Calculated properties

Pm-3m KZnF3(100) on Fm-3m MgO(100)
functional: r2SCAN+rVV10
separation work: 2.00 J m-2
closest atomic contact across the interface: 1.98 Å
interfacial dipole: 0.362 eV